Simulation summary

monoclinic Au1 F1 [P2$_1$/m], at T = 300 K by r²SCAN+rVV10 → lattice thermal conductivity within one 100 nm grain (a) 1.8 W/(m K), lattice thermal conductivity within one 100 nm grain (b) 19 W/(m K), lattice thermal conductivity within one 100 nm grain (c) 2.6 W/(m K)
orthorhombic Ba2 Cr3 O7 Y1 [Pmmm], at T = 300 K by r²SCAN+U → lattice thermal conductivity within one 100 nm grain (a) 4.3 W/(m K), lattice thermal conductivity within one 100 nm grain (b) 5.0 W/(m K), lattice thermal conductivity within one 100 nm grain (c) 3.3 W/(m K)
orthorhombic Li1 Mg2 N4 Re1 [Pmn2$_1$], at T = 600 K by r2SCAN → lattice thermal conductivity within one 100 nm grain (a) 4.5 W/(m K), lattice thermal conductivity within one 100 nm grain (b) 4.6 W/(m K), lattice thermal conductivity within one 100 nm grain (c) 6.3 W/(m K)
orthorhombic Ba1 Cr1 F5 [P2$_1$2$_1$2$_1$], at T = 600 K by r²SCAN+U → lattice thermal conductivity within one 100 nm grain (a) 0.85 W/(m K), lattice thermal conductivity within one 100 nm grain (b) 0.81 W/(m K), lattice thermal conductivity within one 100 nm grain (c) 0.93 W/(m K)
rhombohedral Na6 O6 W1 [R$\bar{3}$], at T = 600 K by r2SCAN → lattice thermal conductivity within one 100 nm grain (a) 1.9 W/(m K), lattice thermal conductivity within one 100 nm grain (b) 1.9 W/(m K), lattice thermal conductivity within one 100 nm grain (c) 1.4 W/(m K)
orthorhombic Al2 Ba1 Se4 [Cccm], at T = 600 K by r²SCAN+rVV10 → lattice thermal conductivity within one 100 nm grain (a) 1.8 W/(m K), lattice thermal conductivity within one 100 nm grain (b) 0.84 W/(m K), lattice thermal conductivity within one 100 nm grain (c) 0.65 W/(m K)
tetragonal Fe1 Mn1 S2 [P$\bar{4}$m2], at T = 600 K by r²SCAN+rVV10 → lattice thermal conductivity within one 100 nm grain (a) 4.5 W/(m K), lattice thermal conductivity within one 100 nm grain (b) 4.5 W/(m K), lattice thermal conductivity within one 100 nm grain (c) 0.79 W/(m K)
monoclinic Ag1 Ba1 Bi1 Se3 [P2$_1$/m], at T = 300 K by r²SCAN+rVV10 → lattice thermal conductivity within one 100 nm grain (a) 0.53 W/(m K), lattice thermal conductivity within one 100 nm grain (b) 0.99 W/(m K), lattice thermal conductivity within one 100 nm grain (c) 0.57 W/(m K)
tetragonal Al2 Se2 Te1 [I4$_1$md], at T = 600 K by r²SCAN+rVV10 → lattice thermal conductivity within one 100 nm grain (a) 1.1 W/(m K), lattice thermal conductivity within one 100 nm grain (b) 1.1 W/(m K), lattice thermal conductivity within one 100 nm grain (c) 1.1 W/(m K)